crystal & symmetry & method & result \\
\hline
HfTiTa8Mo2 & P-1 & HSE06 & unit cell volume 214.6 Å³; number of formula units Z 1 \\
HfTi2O6 & Pbcn & r2SCAN & unit cell volume 377.3 Å³; number of formula units Z 4; volume per atom 10.48 Å³ \\